DFT results

r2SCAN+U gives CuHgZnF₆ in C2/c a net moment per formula unit of 1.00 μB.
r2SCAN predicts that GdIn₇Se₁₉S in P2₁ (remark: the magnetic order is undecided) has a magnetic moment of 7.0 μB/formula unit.